Crystal, Symmetry, Functional, Remark, Result
Mn2IrS6, P-1, r²SCAN+rVV10, -, stiffness matrix element C44 34.0 GPa; stiffness matrix element C55 41.6 GPa; stiffness matrix element C66 21.6 GPa; stiffness matrix element C14 10.7 GPa; stiffness matrix element C15 -0.1 GPa; stiffness matrix element C16 0.1 GPa
MnSrBaS₃, "Pnma, No. 62", r²SCAN+rVV10, -, stiffness matrix element C11 87.9 GPa; stiffness matrix element C12 35.2 GPa; stiffness matrix element C13 35.0 GPa; stiffness matrix element C22 90.2 GPa; stiffness matrix element C23 26.5 GPa; stiffness matrix element C33 90.7 GPa
CaP₃, "C2/m, No. 12", r2SCAN, -, stiffness matrix element C46 18.1 GPa
Zn₂PtCo, "Fm-3m, No. 225", r2SCAN, -, stiffness matrix element C11 189 GPa; stiffness matrix element C12 147 GPa; stiffness matrix element C44 100 GPa
BaSn2O3, C2, r2SCAN, -, stiffness matrix element C46 2.7 GPa
ZrSi₂, "Cmmm, No. 65", r2SCAN, -, stiffness matrix element C44 98.9 GPa; stiffness matrix element C55 133 GPa; stiffness matrix element C66 99.4 GPa
C₁₅H₁₀AgN₅O₄, "P2₁, No. 4", r²SCAN+rVV10, -, stiffness matrix element C11 20.0 GPa; stiffness matrix element C12 14.0 GPa; stiffness matrix element C13 11.0 GPa; stiffness matrix element C22 28.2 GPa; stiffness matrix element C23 18.1 GPa; stiffness matrix element C33 29.0 GPa
MnCrTiP₃O₁₂, "R3c, No. 161", r²SCAN+U and HSE06, -, stiffness matrix element C11 250 GPa; stiffness matrix element C12 112 GPa; stiffness matrix element C13 96.5 GPa; stiffness matrix element C33 217 GPa; stiffness matrix element C44 64.6 GPa; stiffness matrix element C14 -3.6 GPa
La6ZnGa, I4/mmm, r2SCAN, -, stiffness matrix element C11 56.8 GPa; stiffness matrix element C12 26.2 GPa; stiffness matrix element C13 25.3 GPa; stiffness matrix element C33 45.6 GPa; stiffness matrix element C44 31.7 GPa; stiffness matrix element C66 20.7 GPa
YbCsCl₃, "Pm-3m, No. 221", r²SCAN+rVV10, -, stiffness matrix element C11 72.9 GPa; stiffness matrix element C12 9.7 GPa; stiffness matrix element C44 12.0 GPa
PtAsP, "P2₁/c, No. 14", r2SCAN, -, stiffness matrix element C46 -23.2 GPa
NiCoScP₂, "I-4m2, No. 119", r2SCAN, -, stiffness matrix element C11 290 GPa; stiffness matrix element C12 70.3 GPa; stiffness matrix element C13 130 GPa; stiffness matrix element C33 293 GPa; stiffness matrix element C44 106 GPa; stiffness matrix element C66 79.7 GPa
Mg₃Si₂, "C2/c, No. 15", r2SCAN, -, stiffness matrix element C44 27.2 GPa; stiffness matrix element C55 49.2 GPa; stiffness matrix element C66 0.8 GPa; stiffness matrix element C15 -19.4 GPa; stiffness matrix element C25 11.9 GPa; stiffness matrix element C35 0.9 GPa
Pd₅Ni₂La₅, "C2/m, No. 12", r2SCAN, -, stiffness matrix element C11 105 GPa; stiffness matrix element C12 73.5 GPa; stiffness matrix element C13 71.5 GPa; stiffness matrix element C22 100 GPa; stiffness matrix element C23 61.1 GPa; stiffness matrix element C33 90.4 GPa
Li8Nb2O9, P-1, r2SCAN, -, stiffness matrix element C44 87.8 GPa; stiffness matrix element C55 48.7 GPa; stiffness matrix element C66 73.9 GPa; stiffness matrix element C14 8.4 GPa; stiffness matrix element C15 4.3 GPa; stiffness matrix element C16 0.6 GPa
Zn₆MgLa₅, "Immm, No. 71", r2SCAN, -, stiffness matrix element C44 27.5 GPa; stiffness matrix element C55 14.7 GPa; stiffness matrix element C66 35.8 GPa
Y₄SiSe₂S, "P2/m, No. 10", r2SCAN, -, stiffness matrix element C44 67.3 GPa; stiffness matrix element C55 67.1 GPa; stiffness matrix element C66 53.8 GPa; stiffness matrix element C15 -21.9 GPa; stiffness matrix element C25 20.9 GPa; stiffness matrix element C35 0.5 GPa
NaAl(PO4)F, C2/c, r2SCAN, -, stiffness matrix element C46 14.4 GPa
AlZnAg₂Sr, "Imm2, No. 44", r2SCAN, -, stiffness matrix element C44 19.8 GPa; stiffness matrix element C55 24.3 GPa; stiffness matrix element C66 13.9 GPa
BS₂, "P2₁/c, No. 14", r²SCAN+rVV10, -, stiffness matrix element C11 27.7 GPa; stiffness matrix element C12 8.1 GPa; stiffness matrix element C13 5.9 GPa; stiffness matrix element C22 114 GPa; stiffness matrix element C23 2.2 GPa; stiffness matrix element C33 20.6 GPa
GaPd₂Y, "Pnma, No. 62", r2SCAN, -, stiffness matrix element C11 138 GPa; stiffness matrix element C12 113 GPa; stiffness matrix element C13 95.2 GPa; stiffness matrix element C22 196 GPa; stiffness matrix element C23 87.0 GPa; stiffness matrix element C33 156 GPa
InY₂LaN, "P4/mmm, No. 123", r2SCAN, -, stiffness matrix element C11 160 GPa; stiffness matrix element C12 55.5 GPa; stiffness matrix element C13 37.1 GPa; stiffness matrix element C33 167 GPa; stiffness matrix element C44 48.7 GPa; stiffness matrix element C66 74.7 GPa
VRuB2, Pmc21, r2SCAN, -, stiffness matrix element C44 89.2 GPa; stiffness matrix element C55 221 GPa; stiffness matrix element C66 207 GPa
In₂Ba₂O₅, "I-42m, No. 121", r2SCAN, -, stiffness matrix element C11 154 GPa; stiffness matrix element C12 59.2 GPa; stiffness matrix element C13 84.5 GPa; stiffness matrix element C33 117 GPa; stiffness matrix element C44 39.0 GPa; stiffness matrix element C66 35.6 GPa
GaIrS, Pmn21, r2SCAN, -, stiffness matrix element C11 252 GPa; stiffness matrix element C12 91.7 GPa; stiffness matrix element C13 45.3 GPa; stiffness matrix element C22 272 GPa; stiffness matrix element C23 104 GPa; stiffness matrix element C33 285 GPa
Au₂Cu₂Se₇, "P-1, No. 2", r²SCAN+rVV10, -, stiffness matrix element C45 8.1 GPa; stiffness matrix element C46 -3.9 GPa; stiffness matrix element C56 -3.8 GPa
MoAgSr₂O₆, "P2₁/c, No. 14", r2SCAN, elastically unstable, stiffness matrix element C46 9.0 GPa
Au₃O₄, "P2₁/c, No. 14", r2SCAN, -, stiffness matrix element C44 43.7 GPa; stiffness matrix element C55 32.5 GPa; stiffness matrix element C66 32.0 GPa; stiffness matrix element C15 -7.3 GPa; stiffness matrix element C25 -14.3 GPa; stiffness matrix element C35 -17.2 GPa
TiCu₃Te₄, "P-43m, No. 215", r²SCAN+rVV10, -, stiffness matrix element C11 54.3 GPa; stiffness matrix element C12 25.3 GPa; stiffness matrix element C44 15.6 GPa
Rh₄CaBa, "F-43m, No. 216", r2SCAN, -, stiffness matrix element C11 156 GPa; stiffness matrix element C12 96.9 GPa; stiffness matrix element C44 35.4 GPa
SnCuTe₂, "P2/m, No. 10", r²SCAN+rVV10, -, stiffness matrix element C44 16.2 GPa; stiffness matrix element C55 20.0 GPa; stiffness matrix element C66 16.3 GPa; stiffness matrix element C15 2.5 GPa; stiffness matrix element C25 10.9 GPa; stiffness matrix element C35 0.5 GPa
TlLiF₄, "I4₁/a, No. 88", r2SCAN, -, stiffness matrix element C16 9.5 GPa